{"formula": "SrPbSn2O6", "sg": "#146", "xc": "MACE-MPA-0 (machine-learned potential)", "volume of the unit cell (hexagonal axes, Z = 3) [Å³]": 471.5}
{"formula": "Si2CGe", "sg": "#187", "xc": "GFN1-xTB (tight binding)", "volume of the unit cell (Z = 1) [Å³]": 99.62}
{"formula": "Y3Ru2Ge3", "sg": "Cmcm", "xc": "DFT-r2SCAN", "volume of the unit cell (Z = 4) [Å³]": 642.6}
{"formula": "PtPdTe4", "sg": "#10", "xc": "DFT-PBEsol", "volume of the unit cell [Å³]": 144.5, "number of formula units Z": 1}
{"formula": "RbCdIrH6", "sg": "#216", "xc": "N12", "volume of the unit cell (36 atoms) [Å³]": 414.1}
{"formula": "Pd6AgGa2", "sg": "#69", "xc": "SCAN+rVV10", "volume of the unit cell (36 atoms) [Å³]": 528.1, "volume per atom [Å³]": 14.67}
{"formula": "SiS2", "sg": "#5", "xc": "DFT-r2SCAN", "volume of the unit cell (24 atoms) [Å³]": 773.0, "volume per atom [Å³]": 32.21}
{"formula": "CuGaS2", "sg": "R3m", "xc": "DFT-r2SCAN", "volume of the unit cell (hexagonal axes) [Å³]": 225.5, "number of atoms in the cell": 12, "volume per atom [Å³]": 18.79}
{"formula": "IrSbS4", "sg": "#12", "xc": "r2SCAN+rVV10", "volume of the unit cell [Å³]": 250.2, "number of atoms in the cell": 12, "volume per atom [Å³]": 20.85}
{"formula": "Pt2B", "sg": "#58", "xc": "PET-OMat-S (machine-learned potential)", "volume of the unit cell [Å³]": 79.87, "number of formula units Z": 2}
{"formula": "K8Ag8Bi7AlCl40", "sg": "#2", "xc": "HSEsol", "volume of the unit cell (64 atoms) [Å³]": 1907}
{"formula": "NaLiPtSb", "sg": "F-43m", "xc": "r2SCAN+rVV10", "volume of the unit cell [Å³]": 277.4, "number of atoms in the cell": 16}
{"formula": "Ge2ZrNbO6", "sg": "Pmm2", "xc": "optB88-vdW", "volume of the unit cell (Z = 1) [Å³]": 139.5}
{"formula": "Ca4YN3", "sg": "#166", "xc": "DFT-r2SCAN", "volume of the unit cell (hexagonal axes, 24 atoms) [Å³]": 512.9}
{"formula": "Sr2AuO4", "sg": "#139", "xc": "r2SCAN+rVV10", "volume of the unit cell (Z = 2) [Å³]": 205.0}
{"formula": "Sr2Bi", "sg": "#139", "xc": "revTPSS", "volume of the unit cell [Å³]": 471.8, "number of atoms in the cell": 12, "volume per atom [Å³]": 39.31}
{"formula": "ZrNb3Si4", "sg": "#6", "xc": "DFT-PBEsol", "volume of the unit cell [Å³]": 125.1, "number of atoms in the cell": 8, "volume per atom [Å³]": 15.63}
{"formula": "Zr6AlSn", "sg": "#200", "xc": "DFT-r2SCAN", "volume of the unit cell [Å³]": 174.8, "number of formula units Z": 1}
{"formula": "La4CSe3", "sg": "#13", "xc": "r2SCAN+rVV10", "volume of the unit cell (16 atoms) [Å³]": 424.3, "volume per atom [Å³]": 26.52}
{"formula": "AuPAs", "sg": "#156", "xc": "rMS-RPBEl", "volume of the unit cell (3 atoms) [Å³]": 52.78}
{"formula": "Co2Ni6Al5Si3", "sg": "#146", "xc": "DFT-PBE", "volume of the unit cell (hexagonal axes, Z = 3) [Å³]": 568.3, "volume per atom [Å³]": 11.84}
{"formula": "Sc2PCl3", "sg": "#123", "xc": "MACE-MPA-0 (machine-learned potential)", "volume of the unit cell [Å³]": 139.7, "number of atoms in the cell": 6}
{"formula": "ordered W0.5Mo0.5O3", "sg": "#4", "xc": "r2SCAN+rVV10", "volume of the unit cell [Å³]": 205.9, "number of atoms in the cell": 16}
{"formula": "Al2WO6", "sg": "#162", "xc": "DFT-HSE06", "volume of the unit cell [Å³]": 83.16, "number of atoms in the cell": 9}